Simulation summary

YAcRb2S4 [P2/m] by r²SCAN → cell volume V 242.3 Å³, number of formula units Z 1
Mo2SrO7 [P2/c] by r²SCAN → cell volume V 386.4 Å³, number of atoms in the cell 20
SnGeSeS3 [P1] by GGA-PBEsol → cell volume V 157.6 Å³, number of formula units Z 1
MnN [Fm-3m] by PET-OMat-S (machine-learned potential) → cell volume V (Z = 4) 67.05 Å³
Fe3CrAs4 [Pm] by r²SCAN → cell volume V (Z = 1) 118.9 Å³, volume per atom 14.86 Å³
InKS [Cmcm] by GGA-PBEsol → cell volume V 346.6 Å³, number of atoms in the cell 12
BiScLa2O6 [Fm-3m] by r²SCAN → cell volume V (40 atoms) 614.5 Å³
Co5MoTaW [Cm] by r²SCAN → cell volume V 196.4 Å³, number of formula units Z 2
Ni2Mn [Cmmm] by r²SCAN → cell volume V (Z = 4) 138.0 Å³, volume per atom 11.50 Å³
ordered AlP0.5As0.5 [P-4m2] by LDA → cell volume V 84.51 Å³, number of atoms in the cell 4
WMo2MnB4 [Amm2] by r²SCAN → cell volume V (Z = 2) 159.5 Å³
chalcopyrite ZnSiSb2 by HSE06+D3 → cell volume V 421.0 Å³, number of formula units Z 4
Mo2RuTe4 [P-1] by PET-OMat-S (machine-learned potential) → cell volume V 360.8 Å³, number of atoms in the cell 14
Zr4GaSiC2 [P-6m2] by r²SCAN → cell volume V (Z = 1) 132.9 Å³
CuZnNiO3 [Cm] by r2SCAN+U → cell volume V 115.7 Å³, number of formula units Z 2
ilmenite-type NiMnO3 [R-3] by r2SCAN+U → cell volume V (hexagonal axes, 30 atoms) 284.1 Å³, volume per atom 9.470 Å³